Calculated properties

MnCa4S5 (P-6m2) by PBE -> cell volume 538.0 Å³, number of atoms in the cell 20, volume per atom 26.90 Å³
silver (R-3m) by PBEsol -> unit cell volume (hexagonal axes, 9 atoms) 149.8 Å³
MgZr2Al (P4/mmm) by PET-OMAD-S (machine-learned potential) -> unit-cell volume 80.94 Å³, number of atoms in the cell 4, volume per atom 20.23 Å³
ZrWMo2 (Fm-3m) by MS0 -> unit cell volume 266.7 Å³, number of formula units Z 4
Ta2VPd9 (P-3m1) by HSE06 -> volume of the conventional unit cell (12 atoms) 180.9 Å³
SrMg5 (P6/mmm) by LDA -> cell volume V 155.9 Å³, number of atoms in the cell 6
Mg4CaO5 (Immm) by PBE -> unit cell volume (Z = 2) 215.3 Å³, volume per atom 10.76 Å³
NiCuAl4 (P-3m1) by EAM (force field) (remark: doubtful: it relaxed to a cell whose proportions differ from the given one's by over 8%) -> unit-cell volume (6 atoms) 90.04 Å³
TiMo (C2/m) by optPBE-vdW -> cell volume 193.5 Å³, number of atoms in the cell 12, volume per atom 16.12 Å³
GdZnGa (P63/mmc) by r2SCAN -> unit cell volume (Z = 2) 122.8 Å³, volume per atom 20.47 Å³
platinum (Fm-3m) by MS2 -> unit-cell volume 59.53 Å³, number of atoms in the cell 4
MnIr3Ga4 (Im-3m) by PBEsol (remark: not the ground state) -> volume of the conventional unit cell (16 atoms) 214.9 Å³
Pb4As3 (R-3m) by rev-vdW-DF2 -> cell volume V (hexagonal axes, Z = 3) 604.4 Å³
LuCu6Ta7O22 (C2) by r²SCAN+U -> volume of the conventional unit cell 868.3 Å³, number of atoms in the cell 72, volume per atom 12.06 Å³
Th2NAsO (P1) by PBEsol -> unit cell volume 387.7 Å³, number of formula units Z 4, volume per atom 19.39 Å³
HfSi5C6 (P3m1) by SevenNet-0 (machine-learned potential) -> unit cell volume 135.6 Å³, number of atoms in the cell 12, volume per atom 11.30 Å³
Re2S4Cl5 (P1) by r²SCAN+rVV10 -> cell volume V (Z = 1) 284.1 Å³, volume per atom 25.83 Å³
BaMg2Ru2O7 (I4/mmm) by r2SCAN -> volume of the unit cell 274.8 Å³, number of formula units Z 2, volume per atom 11.45 Å³
Hf2CrN3 (I4/mmm) by PBEsol -> unit-cell volume (Z = 2) 128.6 Å³, volume per atom 10.72 Å³
RuCo2Al3 (P4/mmm) by r²SCAN+rVV10+SOC -> volume of the conventional unit cell (6 atoms) 71.60 Å³
NbTi2CN2 (Amm2) by r2SCAN -> cell volume (12 atoms) 125.5 Å³
Lu3ScGa2Al2O12 (R3) by r2SCAN -> unit cell volume (hexagonal axes) 632.2 Å³, number of formula units Z 3
AuCu3-type YSn3 (Pm-3m) by PBE -> volume of the conventional unit cell 105.4 Å³, number of formula units Z 1, volume per atom 26.36 Å³
PbF2 (P4/nmm) by HSE06 -> unit cell volume 95.58 Å³, number of formula units Z 2